First-principles data

Formula	Symmetry	Case	Theory	Remark	Result
MgAgSn2	P4/mmm, #123	-	DFT-r2SCAN	-	orbital-resolved DOS at EF for Ag 4d (eV⁻¹ per Ag atom) 0.053; orbital-resolved DOS at EF for Sn 5s (eV⁻¹ per Sn atom) 0.068; orbital-resolved DOS at EF for Sn 5p (eV⁻¹ per Sn atom) 0.39
Ba3Pd4Ag2	C2/m, #12	-	DFT-r2SCAN	-	color coordinate L* 70; color coordinate a* 0.00; CIELAB b* 0.00; metric chroma C*ab 0.00
Sr3HoRhO6	R-3c, #167	-	r2SCAN+rVV10	-	formation enthalpy -2.91 eV atom⁻¹
Sr6YCr(BO3)6	R-3	-	r2SCAN+U	-	principal EFG component Vzz at the Cr site 1.07 ×10²¹ V/m²; ηQ(Cr) 0.00; magnitude of the Cr quadrupole coupling constant 3.89 MHz; Cr NQR frequency ν_NQR (highest line) 1.94 MHz; principal EFG component Vzz at the B site 2.67 ×10²¹ V/m²; ηQ(B) 0.20
Y2Zn5In	Cmcm	-	DFT-r2SCAN	-	color coordinate L* 77; color coordinate a* 1; CIELAB b* 4; metric chroma C*ab 4
magnesite (magnesium carbonate)	-	Mg vacancy	r2SCAN with HSE06 band edges	further charges may be stable	luminescence band width at 300 K for capture of an electron by the defect with charge -1 0.93 eV
P6/mmm TaB2(10-11) on P63/mmc SrAgP(10-12)	-	-	r2SCAN+rVV10	this method failed a lab check: work of separation	W_sep 1.78 J m-2
MgMnV2O6	C2/c, #15	-	r2SCAN+SOC	-	spin contribution to the magnetization 0.71 T